Calculated properties

r2SCAN meta-GGA run on IrNi6Co2 (C2/m, monoclinic) finished: elastic constant (C46) = 10.8 GPa
r2SCAN meta-GGA run on Fe4ZrGe2 (Pnnm, orthorhombic) finished: elastic constant (C44) = 57.8 GPa, elastic constant (C55) = 105 GPa, elastic constant (C66) = 69.9 GPa
r2SCAN meta-GGA run on Al7Ag2Sc3 (R-3m, rhombohedral) finished: elastic constant (C11) = 187 GPa, elastic constant (C12) = 45.3 GPa, elastic constant (C13) = 55.6 GPa, elastic constant (C33) = 197 GPa, elastic constant (C44) = 58.5 GPa, elastic constant (C14) = -2.9 GPa
r2SCAN meta-GGA run on NiCoZr (Imma, orthorhombic) finished: elastic constant (C11) = 240 GPa, elastic constant (C12) = 113 GPa, elastic constant (C13) = 119 GPa, elastic constant (C22) = 303 GPa, elastic constant (C23) = 132 GPa, elastic constant (C33) = 225 GPa